First-principles data

| Formula | Method | Remark | Result |
|---|---|---|---|
| InAlP2(110)/calcium monosilicide interface | r2SCAN with HSE06 band edges | this method failed a lab check: a barrier's change between two contacts on one III–V crystal; this method failed a lab check: a barrier's change between two nitrides or other such compounds on Si or Ge | barrier height Φ_Bn 1.00 eV; barrier height Φ_Bp 1.23 eV |
| ditantalum nitride (10-10) [P-31m]/Ca2Ga2O5(010) [Ima2] | r2SCAN+rVV10 with HSE06 band edges | this method failed a lab check: a barrier's change between two metals on one substrate | barrier height Φ_Bn 0.35 eV; barrier height Φ_Bp 3.65 eV |
| Co(0001) on Sr-ended SrZrO3(101) (orthorhombic perovskite structure) | r2SCAN+rVV10 with HSE06 band edges | - | barrier height Φ_Bn 1.64 eV |
| α-Ga2O3(0001)/molybdenum disilicide interface | r2SCAN with HSE06 band edges | this method failed its lab check | barrier height Φ_Bn 0.28 eV; barrier height Φ_Bp 4.35 eV |